DFT-r2SCAN gives Sr3PtCu (P21/m) a B_0 of 26 GPa.
r²SCAN + SOC gives C12H15N3O4 (#1) a band gap E_g including spin-orbit coupling (r2SCAN) of 3.02 eV.
DFT-r2SCAN predicts that TaVGe (P-62m) has a PDOS(E_F) of tantalum 5d orbitals per eV per atom of Ta of 0.22, a PDOS(E_F) of vanadium 3d orbitals per eV per atom of V of 0.29, a PDOS(E_F) of germanium 4s orbitals per eV per atom of Ge of 0.005 and a PDOS(E_F) of germanium 4p orbitals per eV per atom of Ge of 0.061.
r²SCAN+rVV10 predicts that a-Te-As-Ge (30 at.% As and 20 at.% Ge, balance Te) (remark: a learned potential made the glass; this method failed its lab check; its conductivities tend to be low) has a thermal conductivity (Allen-Feldman, 100 K) of 0.126 W/m-K, a thermal conductivity (Allen-Feldman, 150 K) of 0.132 W/m-K, a thermal conductivity (Allen-Feldman, 200 K) of 0.134 W/m-K, a thermal conductivity (Allen-Feldman, 250 K) of 0.135 W/m-K, a thermal conductivity (Allen-Feldman, 400 K) of 0.136 W/m-K and a thermal conductivity (Allen-Feldman, 500 K) of 0.136 W/m-K.
DFT-PBEsol predicts that Cr2AlB (#194) (uniaxially strained by -0.8% along [11-20]) has a frequency of the lowest Γ-point optical mode (negative values denote imaginary frequencies) of 114.3 cm^-1.
DFT-r2SCAN predicts that TmRu3B2 (P6/mmm) has a wavelength of the dip in R(λ) of 500 nm and a reflectance R(λ_dip) of 43 %.
B3PW91 predicts that La2FeCoO6 (R-3) (-1.5% uniaxial strain along [0001]) has a maximum spin magnetic moment on a single atom of 4.069 Bohr magnetons.
r²SCAN + SOC predicts that CoNiPt6 (P4/mmm) has a spin magnetization μ₀M of 0.46 T.
DFT-r2SCAN gives ZnRuSbO6 (#102) a second-order elastic constant C11 of 233 GPa, a second-order elastic constant C12 of 182 GPa, a second-order elastic constant C13 of 146 GPa, a second-order elastic constant C33 of 413 GPa, a second-order elastic constant C44 of 89.9 GPa and a second-order elastic constant C66 of 177 GPa.
HSE06 + SOC predicts that n-type carriers in In4P6N12S (#8) has a largest ratio of power factor to scattering time at 300 K of 9.1 ×10¹⁰ W/(m K² s), a largest ratio of power factor to scattering time at 600 K of 17 ×10¹⁰ W/(m K² s) and a largest ratio of power factor to scattering time at 900 K of 20 ×10¹⁰ W/(m K² s).
DFT-r2SCAN predicts that a neutral Zn vacancy in TiAg3Zn12 (#123) (Wyckoff position 2h (0.5, 0.5, 0.25), in the Zn-rich limit) has a formation energy before relaxation of 0.26 eV and a ΔM_net of 0.0 Bohr magnetons.
DFT-r2SCAN gives NaHoGeO4 (#62) (remark: without LO-TO splitting) an ω_max(Γ) of 844 cm^-1.
vdW-DF2 gives Cd2HgO3(11-20) (#166) (5.1 Å thick layer) a surface energy σ of 0.88 J m⁻².
DFT-HSE06 predicts that TiFeO3 (Amm2) has a maximum spin magnetic moment on a single atom of 3.515 Bohr magnetons. Measurements on TiFeO3 (ilmenite, R-3) find an ordered moment of 4 μB (for Fe).
DFT-r2SCAN predicts that Sc11Ru4 (#225) has a phonon free energy F_ph(50 K) of 30 meV per atom, a phonon free energy F_ph(100 K) of 27 meV per atom, a phonon free energy F_ph(200 K) of 7 meV per atom, a phonon free energy F_ph(298 K) of -23 meV per atom, a phonon free energy F_ph(600 K) of -157 meV per atom and a phonon free energy F_ph(1000 K) of -396 meV per atom.
DFT-r2SCAN gives Sc6O (#162) a B_0 of 73 GPa.
DFT-HSE06 predicts that the (010) surface of Hf6CoPd2 (Amm2) (13.7 Å film) (remark: doubtful: it includes the strain energy of another functional's geometry) has a surface energy σ of 1.51 J m⁻².
r²SCAN+rVV10 gives Cs3Sc3ZrTe8 (#166) a formation energy relative to the convex hull of 2 meV per atom, an E_coh of 4.14 eV per atom, a ρ of 4.94 g/cc and a SOC-corrected formation energy of -1.396 eV per atom.
DFT-r2SCAN gives PdSi4P4 (#1) (for T = 300 K) a lattice thermal conductivity along the a axis of 11 W/m-K, a phonon thermal conductivity along b of 11 W/m-K and a LTC along the c-axis of 13 W/m-K.
r²SCAN+U predicts that ZnMnP2O7 (P21/c) (at 300 K) has a force from third-order IFCs as % of that from second-order IFCs at classical thermal displacements of 13, a percentage of the inverse lifetime of heat-carrying phonons due to four-phonon collisions of 14 and a coherences' conductivity κ_C as a percentage of total lattice thermal conductivity of 20.
DFT-r2SCAN gives ScMgPd (#189) a PDOS(E_F) of scandium 3d orbitals per eV per atom of Sc of 1.47 and a PDOS(E_F) of palladium 4d orbitals per eV per atom of Pd of 0.13.
DFT-HSE06 predicts that Cs4BaSr3Bi4 (#121) ((001)-plane biaxial strain: +0.8%) has a frequency of the lowest Γ-point optical mode (negative values denote imaginary frequencies) of 22.88 cm^-1.
r²SCAN+rVV10 gives CdTe(110) deposited on P(010) a separation work of 0.23 J m⁻², a minimum atom–atom distance between film and substrate of 3.61 Å and an interface dipole potential step ΔV of -0.18 eV.
r²SCAN+rVV10 gives C22H4F8O2 (#2) a V_zz(O) of -17.6 ×10²¹ V/m², an electric field gradient asymmetry η at the oxygen nucleus of 0.20, a magnitude of the O quadrupole coupling constant of 10.9 MHz and an O NQR frequency ν_NQR (highest line) of 3.25 MHz.
DFT-r2SCAN gives CaCu3Ir4O12 (#204) a colour parameter L* of 57.
DFT-HSE06 predicts that a substitutional Li impurity at the Ge site (3-fold site) in a sheet of Ge2SeTe (5.56% Li-doped) has a computed largest spacing between adjacent energy levels near the Fermi level of 1.041 eV and a computed electronic gap between occupied and empty levels of 0.000 eV.
DFT-PBEsol predicts that Ba3Au (R-3m) (remark: without LO-TO splitting) has an ω_max(Γ) of 92 cm^-1.
r²SCAN+U gives CsBiCuF6 (#1) an electron occupation of the 5p subshell per cesium atom of 6.0, a Cs 5p-band center vs. VBM (occupied states) of -5.16 eV, an electron occupation of the 6s subshell per bismuth atom of 1.8, a Bi 6s-band center vs. VBM (occupied states) of -7.18 eV, an electron occupation of the 6p subshell per bismuth atom of 1.0 and a Bi 6p-band center vs. VBM (occupied states) of -3.53 eV.
DFT-r2SCAN gives a-B0.43Si0.32Ba0.25O1.54 (remark: a learned potential made the glass) a static relative permittivity ε_r of 7.09.
DFT-r2SCAN gives yttrium carbonate (#199) a formation energy relative to the convex hull of 0.0 meV per atom, an E_coh of 6.48 eV per atom and a ρ of 3.13 g/cc.
r²SCAN+U predicts that Cu2PdO4 (#12) has a V_zz(Cu) of 17.1 ×10²¹ V/m², an electric field gradient asymmetry η at the copper nucleus of 0.18, a magnitude of the Cu quadrupole coupling constant of 90.7 MHz and a Cu NQR frequency ν_NQR (highest line) of 45.6 MHz.
r²SCAN+rVV10 predicts that ScPt3(110) deposited on ZnSnP2(110) has a minimum atom–atom distance between film and substrate of 2.25 Å and an interface dipole potential step ΔV of -0.0386 eV.